## cubic Co4Cu3AgO12 (Im-3, No. 204)
r²SCAN+U results
ε_2 at 0.5 eV excluding the intraband (Drude) term: 3.9
ε_2 at 0.75 eV excluding the intraband (Drude) term: 3.4
ε_2 at 1 eV excluding the intraband (Drude) term: 4.9
ε_2 at 1.25 eV excluding the intraband (Drude) term: 5.3
ε_2 at 1.5 eV excluding the intraband (Drude) term: 4.8
ε_2 at 2 eV excluding the intraband (Drude) term: 5.1

## cubic Zn3Ta (Pm-3m, No. 221)
DFT-r2SCAN results
ε_2 at 0.5 eV excluding the intraband (Drude) term: 13
ε_2 at 0.75 eV excluding the intraband (Drude) term: 18
ε_2 at 1 eV excluding the intraband (Drude) term: 20
ε_2 at 1.25 eV excluding the intraband (Drude) term: 18
ε_2 at 1.5 eV excluding the intraband (Drude) term: 15
ε_2 at 2 eV excluding the intraband (Drude) term: 11

## cubic ZnIr2Si (Fm-3m, No. 225)
DFT-r2SCAN results
ε_2 at 0.5 eV excluding the intraband (Drude) term: 12
ε_2 at 0.75 eV excluding the intraband (Drude) term: 23
ε_2 at 1 eV excluding the intraband (Drude) term: 26
ε_2 at 1.25 eV excluding the intraband (Drude) term: 23
ε_2 at 1.5 eV excluding the intraband (Drude) term: 20
ε_2 at 2 eV excluding the intraband (Drude) term: 16

## HfIr (Cmcm)
DFT-r2SCAN results
ε_2 at 3 eV excluding the intraband (Drude) term: 15
ε_2 at 5 eV excluding the intraband (Drude) term: 15

## monoclinic Al3ZnSr2 (Cm, No. 8)
DFT-r2SCAN results
ε_2 at 3 eV excluding the intraband (Drude) term: 17
ε_2 at 5 eV excluding the intraband (Drude) term: 3.7

## BaZnIn (P-6m2)
DFT-r2SCAN results
ε_2 at 0.5 eV excluding the intraband (Drude) term: 24
ε_2 at 0.75 eV excluding the intraband (Drude) term: 48
ε_2 at 1 eV excluding the intraband (Drude) term: 29
ε_2 at 1.25 eV excluding the intraband (Drude) term: 24
ε_2 at 1.5 eV excluding the intraband (Drude) term: 23
ε_2 at 2 eV excluding the intraband (Drude) term: 7.5

## monoclinic GaPt8Pd2 (C2/m, No. 12)
DFT-r2SCAN results
ε_2 at 0.5 eV excluding the intraband (Drude) term: 183
ε_2 at 0.75 eV excluding the intraband (Drude) term: 110
ε_2 at 1 eV excluding the intraband (Drude) term: 74
ε_2 at 1.25 eV excluding the intraband (Drude) term: 52
ε_2 at 1.5 eV excluding the intraband (Drude) term: 39
ε_2 at 2 eV excluding the intraband (Drude) term: 25

## orthorhombic GaNi4Ca (Cmmm, No. 65)
DFT-r2SCAN results
ε_2 at 3 eV excluding the intraband (Drude) term: 9.8
ε_2 at 5 eV excluding the intraband (Drude) term: 5.2